Within rSCAN, Sn2SeTe (space group I41/amd) is found to have a unit cell volume of 479.4 Å³, a number of formula units Z of 4 and a volume per atom of 29.96 Å³.
Within r2SCAN meta-GGA, BaSrFe4Se8 (space group P4/m) (remark: not the ground state) is found to have a unit cell volume of 350.5 Å³, a number of atoms in the cell of 14 and a volume per atom of 25.04 Å³.
Within SevenNet-0 (machine-learned potential), tetragonal Ca2Zn7Al (space group P-4m2) is found to have a volume of the conventional unit cell of 192.4 Å³ and a number of atoms in the cell of 10.
Within r2SCAN meta-GGA, rhombohedral Na6CdF12 (space group R-3) is found to have a unit cell volume (hexagonal axes, 57 atoms) of 796.9 Å³.
Within Stillinger-Weber (force field), Cd2Zn2S3Se (space group P3m1) is found to have a unit cell volume of 182.9 Å³, a number of atoms in the cell of 8 and a volume per atom of 22.86 Å³.
Pb3MgTa2O9 (space group P-3m1) was studied in r2SCAN meta-GGA, where its unit-cell volume (Z = 1) equals 195.9 Å³.
pyrochlore La2Ti2O7 was studied in DFT (PBE), where its unit cell volume (88 atoms) equals 1152 Å³.
monoclinic Ag2Te was studied in DFT (PBEsol), where its conventional cell volume (Z = 4) equals 261.8 Å³.